r2SCAN+rVV10 gives orthorhombic Ag2SnSe3 (Imm2, No. 44) an occupation n_4d per Ag atom of 9.8, a centroid of the occupied Ag 4d PDOS (EF = 0) of -3.72 eV, an occupation n_5s per Sn atom of 1.3, a centroid of the occupied Sn 5s PDOS (EF = 0) of -8.62 eV, an occupation n_5p per Sn atom of 2.0 and an occupation n_4p per Se atom of 4.7.

r2SCAN gives CeMg2Si2-type BaPd2As2 a pressure coefficient of the highest-frequency mode of 3.9 cm-1/GPa, a mode gamma of the highest-energy phonon of 1.06 and an elastic bulk modulus of 59 GPa.

r2SCAN+rVV10 predicts that melt-quenched amorphous C0.74H0.19B0.07 (density 2.886 g/cm³) (remark: a learned potential made the glass; the glass is under strong stress) has a constant-volume specific heat (harmonic approximation, 100 K) of 0.0649 J/(g K), a constant-volume specific heat (harmonic approximation, 150 K) of 0.182 J/(g K), a constant-volume specific heat (harmonic approximation, 200 K) of 0.340 J/(g K), a constant-volume specific heat (harmonic approximation, 250 K) of 0.521 J/(g K), a constant-volume specific heat (harmonic approximation, 300 K) of 0.708 J/(g K) and a constant-volume specific heat (harmonic approximation, 400 K) of 1.06 J/(g K).

r2SCAN with HSE06 band edges predicts that N on O's site in SiO2 (C2221) (site 4b at 0 0.15 0.25, in the growth that favours it most) has a formation energy (EF = Eg/2) of 2.58 eV.

r2SCAN predicts that orthorhombic YMoGe (Pnma, No. 62) has an average QTAIM charge of Y of 1.57 e, an average QTAIM charge of Mo of -0.14 e and an average QTAIM charge of Ge of -1.44 e.

r2SCAN+rVV10 with HSE06 band edges predicts that a K substitutional on Ba in trigonal BaMg2Sb2 (P-3m1, No. 164) (in the growth limit that most favours this defect) has an E_form at the VBM (q = 0) of 0.51 eV and an E_form at the VBM (q = -1) of 0.54 eV.

r2SCAN predicts that rhombohedral ordered Sr0.25Ca0.75Rh2 (R3m, No. 160) has an elastic stiffness constant C11 of 196 GPa, an elastic stiffness constant C12 of 103 GPa, an elastic stiffness constant C13 of 95.1 GPa, an elastic stiffness constant C33 of 199 GPa, an elastic stiffness constant C44 of 43.6 GPa and an elastic stiffness constant C14 of -6.7 GPa.

LDA predicts that monoclinic Na4H4ClF7 (Cm, No. 8) has a conduction-band effective mass of 0.55 m_0.

HSE06 gives RhIn2 (Fm-3m) (remark: doubtful: it includes the strain energy of another functional's geometry) an E_f of -0.5 eV atom⁻¹.

r2SCAN predicts that monoclinic Sr3ZnIn3 (C2/m, No. 12) has an elastic stiffness constant C46 of 1.7 GPa.

r2SCAN+U gives orthorhombic ZnMnO2 (Pna21, No. 33) a conduction-band effective mass of 0.29 m_0.

r2SCAN+rVV10 predicts that orthorhombic Dy2Se3 (100) (Pnma, No. 62) has a γ_surf of 0.8 J m-2.

r2SCAN predicts that tetragonal YCuIn2 (I4/mmm, No. 139) has an occupation n_4d per Y atom of 2.4, a centroid of the occupied Y 4d PDOS (EF = 0) of -2.35 eV, an occupation n_3d per Cu atom of 9.7, a centroid of the occupied Cu 3d PDOS (EF = 0) of -3.24 eV, an occupation n_5s per In atom of 1.1 and a centroid of the occupied In 5s PDOS (EF = 0) of -5.69 eV.

r2SCAN+D3(BJ)-ATM predicts that monoclinic KAuS3 (001) (C2/c, No. 15) (3.4 Å thick film) has a surface IP of 5.2 eV.

M06-SX gives cubic ZrRuCoGa (F-43m, No. 216) a D(E) averaged from about 0.4 eV below to about 0.4 eV above EF of 0.023 states/eV per atom.

HSE06 with spin-orbit coupling where it matters, at 300 K gives chalcopyrite ZnSnP2 (I-42d) (carriers: electrons) a m*_DOS,e (HSE06) of 0.12 m_0.